Simulation summary

| compound | space group | case | method | energy of formation of the defect with the Fermi energy at the gap centre, in the growth limit that favours it [eV] |
|---|---|---|---|---|
| Se1 Te1 | No. 154 | H at an interstitial site | the study of a defect (r2SCAN+rVV10, against HSE06's band edges) | 1.57 |